Computed values

## Rh4Zn3Sn [Im-3m], spin-orbit: if heavy
the Boltzmann equation for a metal (on r2SCAN's electron-phonon coupling, with PBEsol's spin-orbit correction) results
phonon contribution to the electrical resistivity at 300 K: 4.97 μΩ·cm
ρ_ph(300 K) along the best-conducting direction (r2SCAN, SOC-corrected where applicable): 4.97 μΩ·cm
maximum-to-minimum directional resistivity ratio from r2SCAN with any spin-orbit coupling correction: 1.00
r2SCAN electron mean free path at 300 K, including any spin-orbit correction: 27.3 nm
r2SCAN Drude scattering time τ of electrons at 300 K, including any SOC correction: 34.0 fs
r2SCAN resistivity of a square wire of width 8 nm at 300 K, including any spin-orbit correction: 22.7 μΩ·cm

## PdPtBe4 [F-43m], spin-orbit: if heavy
the Boltzmann equation for a metal (on r2SCAN's electron-phonon coupling, with PBEsol's spin-orbit correction) results
phonon contribution to the electrical resistivity at 300 K: 16.15 μΩ·cm
ρ_ph(300 K) along the best-conducting direction (r2SCAN, SOC-corrected where applicable): 16.15 μΩ·cm
maximum-to-minimum directional resistivity ratio from r2SCAN with any spin-orbit coupling correction: 1.00
r2SCAN electron mean free path at 300 K, including any spin-orbit correction: 5.7 nm
r2SCAN Drude scattering time τ of electrons at 300 K, including any SOC correction: 6.4 fs
r2SCAN resistivity of a square wire of width 8 nm at 300 K, including any spin-orbit correction: 26.9 μΩ·cm